DFT results

Within r²SCAN, GaRhMg (#189) is found to have a cell volume per atom of 16.2 Å³ per atom. The (111) surface of Cr4GeS8 (F-43m) (ending in Cr over 4 S, from the bulk band edges) was studied in r²SCAN, where its surface IP equals 4.70 eV. Cd<sub>2</sub>Tl<sub>2</sub>TeO<sub>6</sub> (#12) was studied in r²SCAN, where its hydrostatic pressure coefficient of the energy gap equals -26.7 meV/GPa, its calculated derivative of the band gap with respect to ln V equals 1.90 eV and its modulus of hydrostatic compression equals 71.1 GPa. RuWB (#12) was studied in r²SCAN, where its ρλ along the worst axis equals 12.7 ×10⁻¹⁶ Ω m². LHO (#4) was studied in r²SCAN, where its electron effective mass m* equals 4.90 m_e. MoSrTlF<sub>6</sub> (#163) was studied in r2SCAN+U, where its molybdenum site moment equals 1.76 Bohr magnetons and its fluorine site moment equals 0.03 Bohr magnetons. Within MACE-MPA-0 (machine-learned potential), Ti<sub>2</sub>In<sub>2</sub>O<sub>7</sub> (#12) (biaxially strained by -2% in the (001) plane) is found to have a lowest Γ-point phonon frequency excluding acoustic modes (imaginary reported as negative) of 100.8 cm-1. a vertical SnSe<sub>2</sub>/HfS<sub>3</sub> heterostructure of monolayers was studied in r2SCAN+rVV10, where its interface binding energy equals 14.82 meV Å⁻², its separation between the two sheets equals 3.382 Å and its interfacial dipole equals 0.084 eV. Within r2SCAN+rVV10 shifted to the HSE06 gap, Tl<sub>6</sub>Br<sub>3</sub>ClF<sub>2</sub> (#12) is found to have an index of refraction at 589 nm along a principal axis tilted 10° from a of 2.35, a refractive index along the b axis at 589 nm of 2.36 and a refractive index (589 nm, nearly ⊥ ab plane) of 2.47. Within r²SCAN, AgK<sub>5</sub>O<sub>2</sub>S (#123) (keeping the K<sub>5</sub>AuO<sub>2</sub>S lattice) is found to have a lowest Γ-point phonon frequency excluding acoustic modes (imaginary reported as negative) of 51.34 cm-1. Zr<sub>2</sub>Hf<sub>2</sub>C<sub>3</sub>Cl<sub>2</sub> (#164) was studied in r2SCAN+D4, with independent particles, where its k (film, λ = 193 nm) equals 1.31 and its Re(ñ) of the film at 193 nm equals 2.17. Within r²SCAN, Ba2ScOsO6 (Fm-3m) is found to have a saturation magnetization of 0.00 T. an YF<sub>3</sub> (010)/Sb<sub>2</sub>S<sub>3</sub> (100) junction was studied in r2SCAN+rVV10, where its work of interfacial separation equals 0.29 J m-2, its shortest nearest-neighbor distance across the interface equals 2.66 Å and its interfacial dipole equals 0.49 eV. RbCmW<sub>2</sub>O<sub>8</sub> (#15) was studied in HSE06, where its calculated E<sub>gap</sub> equals 4.95 eV. Na2USnCl8 (P2/m) was studied in r2SCAN+U, where its uranium site moment equals 1.87 Bohr magnetons. Within MACE-MPA-0+D3(BJ) (machine-learned potential), NbGaCa<sub>2</sub>O<sub>6</sub> (#87) (remark: without LO-TO splitting) is found to have a highest-frequency Γ mode without LO–TO splitting of 810 cm-1. Within r²SCAN, strontium yttrium ruthenate (#14) (temp. 300 K) is found to have a median phonon MFP for thermal transport of 24 nm, a κ-weighted median phonon speed of 3.0 km/s and a median phonon lifetime (heat-carrying modes) of 7.2 ps. Within r²SCAN, aluminium metaphosphate (#9) is found to have an elastic constant C<sub>11</sub> of 162 GPa, an elastic constant C<sub>12</sub> of 44.0 GPa, an elastic constant C<sub>13</sub> of 19.1 GPa, an elastic constant C<sub>22</sub> of 174 GPa, an elastic constant C<sub>23</sub> of 48.0 GPa and an elastic constant C<sub>33</sub> of 137 GPa. Cu<sub>2</sub>ScLuSi<sub>2</sub> (#187) (superlattice with 2/2 periodicity) was studied in WC (remark: doubtful: it includes the strain energy of another functional's geometry), where its ΔE<sub>f</sub> equals -0.67 eV/atom. Within HSE06, Cr<sub>Pt</sub> in bismuth platinate pyrochlore (sublattice concentration 1/8) (remark: doubtful: it includes the strain energy of another functional's geometry) is found to have a ΔE<sub>sub</sub> of -3.66 eV. LaTlP<sub>2</sub>S<sub>6</sub> (#14) was studied in r2SCAN+rVV10, where its energy above the convex hull equals 0.0 meV/atom, its cohesive energy per atom equals 4.22 eV/atom, its crystallographic density D<sub>x</sub> equals 4.13 g/cm³ and its spin-orbit-corrected formation energy per atom equals -0.991 eV/atom. hübnerite (manganese tungsten oxide) (temp. 600 K) was studied in r2SCAN+U, where its median phonon MFP for thermal transport equals 7.6 nm, its κ-weighted median phonon speed equals 2.6 km/s and its median phonon lifetime (heat-carrying modes) equals 3.0 ps. Within PBEsol, ZnCd<sub>2</sub>Ca<sub>2</sub>Te<sub>5</sub> (#160) is found to have an orientationally averaged effective hole mass (harmonic average) of 0.368 m_e. delafossite copper aluminum dioxide (#166) (using the r²SCAN-relaxed structure) was studied in HSE06 (remark: on the structure from r²SCAN, of the electrons alone, at long wavelengths), where its refraction index equals 2.14 and its double refraction equals 0.263.